RbLiCmO3 (Cmcm) was studied in r2SCAN meta-GGA, where its DOS at the Fermi level equals 0.24 per eV per atom. inverse perovskite Ti₃InC (double counting: fixed, bands: r2scan, kelvin: 600) was studied in r²SCAN+DMFT at 600 K with a fixed double counting, where its smaller of the magnetic-ion shares of the valence and conduction band edge states in DMFT, taken as 0 when no gap exists or a wide band sets it equals 0.00 %. Within r2SCAN meta-GGA, a-Zr₀.₄₈Ta₀.₄₂Hf₀.₁O₂.₂₁ (remark: a learned potential made the glass) is found to have a total dielectric constant (electronic + ionic) of 23.4. Nb₃C (I4/mmm) was studied in r2SCAN meta-GGA, where its V/N equals 15.3 Å^3/atom. Within r2SCAN meta-GGA, Cd₂Hg₂SeTe₃ (R3m) is found to have a V/N of 33.8 Å^3/atom. RbBTiO4 (F-43m) was studied in r2SCAN meta-GGA (remark: doubtful), where its hole effective mass (harmonic mean over directions) equals 1.563 m_0. Cs₂NaAlBr₅F (I4mm) was studied in DFT-LDA (remark: doubtful: the cell and its end members may not have kept one structure), where its enthalpy of mixing ΔH_mix from the Fm-3m end members Cs₂NaAlF₆ and Cs₂NaAlBr₆ equals 8.263 meV atom⁻¹. Within r2SCAN meta-GGA, a (310)-oriented surface of Ta₂Be (I4/mcm) is found to have a work function Φ of 4.18 eV. Within r²SCAN+rVV10 with HSE06 band edges, the sulfur self-interstitial in DyPSe₃S (P-1) is found to have a reorganization energy for electron capture by the q = +2 defect of 0.75 eV and a full width at half maximum of the emission band at room temperature for electron capture at charge +2 of 0.47 eV. Interstitial hydrogen in TlLuTe₂ (R-3m) was studied in HSE06 hybrid DFT, where its (0/-) charge transition level above the VBM equals 0.00 eV and its (0/-) charge transition level below the CBM equals 0.96 eV. Within r2SCAN meta-GGA, LiNi₄Al₃ (P4/mmm) is found to have a PDOS(EF) of nickel 3d orbitals per eV per atom of Ni of 0.50 and a PDOS(EF) of aluminum 3p orbitals per eV per atom of Al of 0.26. NdRh₄B₄ (P4₂/nmc) was studied in r2SCAN meta-GGA, where its bulk modulus B0 equals 237 GPa. TiCoIrZn (F-43m) was studied in r2SCAN meta-GGA, where its density of states at the Fermi energy including spin-orbit interaction equals 0.27 per eV per atom and its SOC-corrected cohesive energy equals 4.83 eV per atom. Mg₂Ag₂Al (Immm) was studied in r2SCAN meta-GGA, where its average QTAIM charge of Mg equals 1.54 e, its average QTAIM charge of Ag equals -1.87 e and its average QTAIM charge of Al equals 0.67 e. Within r2SCAN meta-GGA, Y4GaN3 (P63/mmc) is found to have a V/N of 17.2 Å^3/atom. Within r2SCAN meta-GGA, La2CuPdO6 (R-3) is found to have a mass per unit volume of 7.41 g/cm^3. BaFe₄O₇ (Pmmn) was studied in r2SCAN meta-GGA, where its mass per unit volume equals 4.98 g/cm^3, its energy above the convex hull of competing phases equals 43 meV atom⁻¹ and its cohesion energy equals 5.32 eV per atom. Ba₃Mg₂Cu₂P₄ (P-3m1) was studied in GW (G0W0@HSE06), where its quasi-particle pole strength at the valence band top equals 0.76 and its Z factor at the conduction band edge equals 0.79. NaBa₄Am₃O₁₂ (Im-3m) was studied in r2SCAN meta-GGA, where its distance to the convex hull equals 0.0 meV atom⁻¹, its cohesion energy equals 5.34 eV per atom, its mass per unit volume equals 7.65 g/cm^3 and its formation energy E_f calculated with spin–orbit coupling (SOC) equals -2.919 eV per atom. EuSbO₄ (P2₁/c) was studied in r2SCAN meta-GGA, where its effective hole mass parallel to b equals 4.5 m_0, its hole effective mass at 2° from the c axis equals 4.6 m_0 and its hole effective mass at 2° from the normal to the bc plane equals 47 m_0. Sc₃AuGa₃ (Imm2) was studied in r2SCAN meta-GGA, where its average QTAIM charge of Sc equals 1.47 e, its average QTAIM charge of Au equals -1.50 e and its average QTAIM charge of Ga equals -0.97 e. La₃ZnAl₃ (C2/m) was studied in r2SCAN meta-GGA, where its 3p orbital population per Al atom (occupied states) equals 2.3 and its DOS-weighted average of E − EF over occupied Al 3p states equals -1.60 eV. Ba₂Fe₃CdAs₄ (P4/nmm) was studied in r2SCAN meta-GGA, where its modulus of elasticity in shear equals 32 GPa and its E equals 80 GPa. Tl2CaPbO6 (R3) was studied in r²SCAN shifted to the HSE06 gap, where its n(E ⊥ c) at 589 nm equals 2.75 and its refractive index nc at 589 nm equals 2.60.